{"compound": "Zr5Al3N", "space_group": "#193", "method": "r2SCAN meta-GGA", "optical reflectivity R at 450 nm [%]": 49, "optical reflectivity R at 550 nm [%]": 51, "optical reflectivity R at 633 nm [%]": 54, "optical reflectivity R at 650 nm [%]": 55}
{"compound": "PrBi2O4I", "space_group": "#123", "system": "at 300 K", "method": "r2SCAN meta-GGA", "lattice contribution to the thermal conductivity [W/m-K]": 5.1, "isotope-pure lattice thermal conductivity (LTC) [W/m-K]": 5.1, "lattice thermal conductivity including grain-boundary scattering (100 nm grains) [W/m-K]": 3.9, "lattice thermal diffusivity [mm²/s]": 2.8, "isochoric volumetric heat capacity [MJ/(m³ K)]": 1.86, "mode-heat-capacity-weighted average anharmonic linewidth as a percentage of frequency": 3.3}